Simulation summary

Task: estimate the DFT (r2SCAN) result for Ir₂CoSi (Cmcm, #63).
Answer: elastic stiffness constant C44 119 GPa, elastic stiffness constant C55 114 GPa and elastic stiffness constant C66 77.6 GPa

Task: estimate the DFT (r2SCAN) result for Cu₃Zn₄Al (C2/m, #12).
Answer: elastic stiffness constant C46 1.6 GPa

Q: What does DFT (r2SCAN) give for K4BaGe3O9 (C2)?
A: The elastic stiffness constant C44 is 23.3 GPa, the elastic stiffness constant C55 is 28.3 GPa, the elastic stiffness constant C66 is 23.6 GPa, the elastic stiffness constant C15 is -3.5 GPa, the elastic stiffness constant C25 is 4.2 GPa and the elastic stiffness constant C35 is -5.4 GPa.

Q: What does DFT (r2SCAN) give for SrCaAg (C2/m, #12)?
A: The elastic stiffness constant C11 is 23.7 GPa, the elastic stiffness constant C12 is 20.8 GPa, the elastic stiffness constant C13 is 15.3 GPa, the elastic stiffness constant C22 is 32.8 GPa, the elastic stiffness constant C23 is 20.1 GPa and the elastic stiffness constant C33 is 40.4 GPa.

Task: estimate the DFT (r2SCAN) result for EuPd₃ (Pm3̄m, #221).
Answer: elastic stiffness constant C11 148 GPa, elastic stiffness constant C12 94.6 GPa and elastic stiffness constant C44 53.7 GPa

Task: estimate the DFT (r2SCAN) result for Ba₂Zn (C2/m, #12).
Answer: elastic stiffness constant C46 -0.8 GPa

Q: What does r2SCAN+rVV10 give for BiCuO2 (P21/m)?
A: The elastic stiffness constant C44 is 29.1 GPa, the elastic stiffness constant C55 is 25.0 GPa, the elastic stiffness constant C66 is 21.9 GPa, the elastic stiffness constant C15 is 15.3 GPa, the elastic stiffness constant C25 is -6.1 GPa and the elastic stiffness constant C35 is -16.3 GPa.

Task: estimate the r2SCAN+rVV10 result for Bi2AlTe2BrCl4 (C2/c).
Answer: elastic stiffness constant C46 -0.9 GPa

Task: estimate the DFT (r2SCAN) result for V6CrGa (Pm-3).
Answer: elastic stiffness constant C11 311 GPa, elastic stiffness constant C12 101 GPa and elastic stiffness constant C44 81.1 GPa

Task: estimate the r2SCAN+rVV10 result for Na₂Hf(OH)₆ (R3̄, #148).
Answer: elastic stiffness constant C11 84.0 GPa, elastic stiffness constant C12 26.0 GPa, elastic stiffness constant C13 12.5 GPa, elastic stiffness constant C33 70.3 GPa, elastic stiffness constant C44 18.8 GPa and elastic stiffness constant C14 0.5 GPa

Task: estimate the DFT (r2SCAN) result for La₂Ir₂In (C2/c, #15).
Answer: elastic stiffness constant C44 16.0 GPa, elastic stiffness constant C55 15.5 GPa, elastic stiffness constant C66 29.3 GPa, elastic stiffness constant C15 -0.2 GPa, elastic stiffness constant C25 -1.8 GPa and elastic stiffness constant C35 -4.7 GPa

Task: estimate the r2SCAN+rVV10 result for Ta₂Sb₅S₁₂ (C2/m, #12).
Answer: elastic stiffness constant C46 1.3 GPa

Task: estimate the r2SCAN+U result for CoMnSc₂O₆ (P2₁/c, #14).
Answer: elastic stiffness constant C46 -0.3 GPa

Task: estimate the DFT (r2SCAN) result for Ti₃Ir₂Zn₂ (Cmmm, #65).
Answer: elastic stiffness constant C44 9.1 GPa, elastic stiffness constant C55 87.5 GPa and elastic stiffness constant C66 83.3 GPa

Task: estimate the r2SCAN+U result for Ba₂CrNbO₆ (Fm3̄m, #225).
Answer: elastic stiffness constant C11 309 GPa, elastic stiffness constant C12 101 GPa and elastic stiffness constant C44 114 GPa

Task: estimate the r2SCAN+rVV10 result for C₂₀H₂₆CoF₈N₄O₁₀ (P1̄, #2).
Answer: elastic stiffness constant C45 -0.3 GPa, elastic stiffness constant C46 -1.1 GPa and elastic stiffness constant C56 1.4 GPa